Calculated properties

| Compound | Space group | Method | Remark | Total spin moment [μB per formula unit] |
|---|---|---|---|---|
| cesium plutonium bromide CsPuBr6 | R-3m, no. 166 | r2SCAN+U | - | 0.00 |
| vanadium platinum telluride VPtTe4 | P-3m1, no. 164 | rVV10 | another spin order may be lower | 1.57 |
| Ni-Ag compound Ni3Ag | Cmmm, no. 65 | DFT (PBEsol) | another spin order may be lower | 1.46 |
| LiMgCd2ZnAlS6 | P1, no. 1 | r2SCAN+rVV10 | - | 0.00 |
| chalcopyrite copper aluminium disulphide | I-42d, no. 122 | DFT (PBEsol) | - | 0.00 |
| Zn-Gd compound Zn2Gd | Fd-3m, no. 227 | WC | - | 0.00 |
| tetragonal MnFeAs | P4/nmm | r2SCAN meta-GGA | the magnetic order is undecided | 2.8 |
| Ca-Ni-Cu compound Ca3Ni7Cu2 | R-3m, no. 166 | r2SCAN meta-GGA | the magnetic order is undecided | 1.55 |
| double perovskite Cs2InSbCl6 | - | r2SCAN meta-GGA | - | 0.00 |
| Cs2BeSiO4 | Cmc21 | r2SCAN+rVV10 | - | 0.00 |
| Al8V7O24(BO3)F | P1, no. 1 | HSE06 hybrid DFT | the magnetic order is undecided | 7.00 |
| silver indium manganese oxide AgInMn2O6 | C2/c, no. 15 | r2SCAN meta-GGA | - | 0.00 |